Computed values

Task: estimate the DFT (r2SCAN) result for an interstitial H atom (H$_{\mathrm{i}}$) in C$_2$V$_5$ (C2/c, monoclinic).
Answer: binding energy of a single interstitial H atom 0.39 eV, volume occupied by a single inserted H atom 1.3 Å³ and M$_{tot}$(host cell + one H atom) − M$_{tot}$(host cell) 0.00 μB